Computed values

Q: What does DFT-PBE give for trigonal ordered Ga0.5Al0.5N (P3m1, trigonal)?
A: The volume of the conventional unit cell is 44.80 Å³ and the number of atoms in the cell is 4.

Task: estimate the DFT-r2SCAN result for triclinic Nd2Zr3O9 (neodymium zirconium oxide) (P-1, triclinic).
Answer: cell volume 745.4 Å³, number of formula units Z 4 and volume per atom 13.31 Å³

Q: What does DFT-r2SCAN give for triclinic K7Ni2O8 (potassium nickel oxide) (P1, triclinic)?
A: The volume of the conventional unit cell is 330.0 Å³, the number of formula units Z is 1 and the volume per atom is 19.41 Å³.

Task: estimate the DFT-r2SCAN result for hexagonal DyZnAl intermetallic (P63/mmc, hexagonal).
Answer: unit cell volume (6 atoms) 122.6 Å³

Task: estimate the DFT-r2SCAN result for tetragonal Be4BN (P4/mmm, tetragonal).
Answer: unit cell volume (Z = 1) 42.84 Å³

Task: estimate the DFT-PBEsol result for monoclinic Mg2La3C (magnesium lanthanum carbide) (P2/m, monoclinic).
Answer: volume of the conventional unit cell (Z = 1) 161.8 Å³

Q: What does DFT-HSE06 give for rhombohedral MgGa4N4 (magnesium gallium nitride) (R3m, rhombohedral)?
A: The unit cell volume (hexagonal axes) is 312.4 Å³, the number of formula units Z is 3 and the volume per atom is 11.57 Å³.

Task: estimate the r2SCAN+rVV10 result for tetragonal Sr2IrCoSi2 (strontium iridium cobalt silicide) (P-4m2, tetragonal).
Answer: volume of the unit cell 140.7 Å³ and number of atoms in the cell 6

Q: What does SCAN give for monoclinic zinc phosphorus trisulfide (Zn2P2S6) (C2/m, monoclinic)?
A: The volume of the unit cell (20 atoms) is 408.6 Å³.

Q: What does r2SCAN+rVV10 give for tetragonal rhodium dioxide (RhO2) (I4/m, tetragonal)?
A: The volume of the unit cell is 306.5 Å³ and the number of atoms in the cell is 24.

Q: What does DFT (LDA) give for PtCdF6 (R-3)?
A: The conventional cell volume (hexagonal axes, 24 atoms) is 306.6 Å³.

Q: What does DFT-r2SCAN give for Gd3CdO (Pm-3m)?
A: The unit cell volume is 113.6 Å³, the number of atoms in the cell is 5 and the volume per atom is 22.71 Å³.

Task: estimate the DFT-PBEsol result for rhombohedral InGa2Al2Sb5 (indium gallium aluminum antimonide) (R3m, rhombohedral).
Answer: cell volume (hexagonal axes) 902.1 Å³ and number of atoms in the cell 30

Task: estimate the DFT-PBEsol result for orthorhombic silver telluride (Ag2Te) (P212121, orthorhombic).
Answer: cell volume V 264.4 Å³ and number of formula units Z 4

Task: estimate the SevenNet-l3i5 (machine-learned potential) result for Cs2SnCl2I2 (I4/mmm).
Answer: cell volume V 623.7 Å³, number of formula units Z 2 and volume per atom 44.55 Å³

Task: estimate the GFN1-xTB (tight binding) result for orthorhombic Ga3AlAs4 (gallium aluminum arsenide) (Amm2, orthorhombic).
Answer: unit cell volume 374.6 Å³ and number of formula units Z 2

Task: estimate the GFN1-xTB (tight binding) result for tetragonal Ge3C (P-4m2, tetragonal).
Answer: cell volume V (Z = 1) 73.13 Å³ and volume per atom 18.28 Å³

Task: estimate the DFT-r2SCAN result for monoclinic Sr2ZrReO6 (strontium zirconium rhenium oxide) (P21/c, monoclinic).
Answer: cell volume (Z = 2) 263.0 Å³

Q: What does MACE-MPA-0 (machine-learned potential) give for Ba3La4O9 (R32)?
A: The cell volume (hexagonal axes) is 964.9 Å³ and the number of formula units Z is 3.

Task: estimate the DFT-r2SCAN result for trigonal ZrSiC2 (P3m1, trigonal).
Answer: volume of the unit cell 213.8 Å³ and number of atoms in the cell 16

Q: What does DFT-PBE give for rhombohedral KSnS2 (potassium tin sulfide) (R-3m, rhombohedral)?
A: The volume of the unit cell (hexagonal axes, 12 atoms) is 319.5 Å³ and the volume per atom is 26.62 Å³.

Q: What does DFT-PBEsol give for tetragonal HfZrCO (P4/mmm, tetragonal)?
A: The cell volume V (Z = 1) is 47.95 Å³.

Task: estimate the optB88-vdW result for SiSn (F-43m).
Answer: unit cell volume (8 atoms) 226.8 Å³

Task: estimate the rev-vdW-DF2 result for Hf4NbN5 (R-3m).
Answer: cell volume V (hexagonal axes, Z = 3) 341.0 Å³ and volume per atom 11.37 Å³

Q: What does DFT-PBE give for HInO2 (Pmn21)?
A: The unit cell volume is 83.24 Å³ and the number of formula units Z is 2.

Q: What does DFT-PBEsol give for tetragonal La2Y4LiAg5 intermetallic (I4/mmm, tetragonal)?
A: The cell volume (Z = 2) is 580.1 Å³.

Q: What does DFT-r2SCAN give for C15 NbCo2?
A: The volume of the conventional unit cell (24 atoms) is 297.3 Å³.

Q: What does SevenNet-l3i5 (machine-learned potential) give for tetragonal gadolinium niobate (GdNbO4) (I41/a, tetragonal)?
A: The volume of the conventional unit cell is 317.6 Å³ and the number of formula units Z is 4.

Task: estimate the DFT-PBEsol result for hexagonal NbRuCo intermetallic (P63/mmc, hexagonal).
Answer: unit-cell volume (6 atoms) 80.49 Å³

Task: estimate the r2SCAN+SOC result for monoclinic InGa3N3As (Cm, monoclinic).
Answer: volume of the unit cell (16 atoms) 239.6 Å³ and volume per atom 14.98 Å³

Q: What does DFT-r2SCAN give for orthorhombic VMo5 intermetallic (Cmmm, orthorhombic)?
A: The volume of the unit cell (12 atoms) is 183.3 Å³.

Task: estimate the optB88-vdW result for monoclinic PtSeSO8 (Cm, monoclinic).
Answer: unit cell volume 302.5 Å³, number of formula units Z 2 and volume per atom 13.75 Å³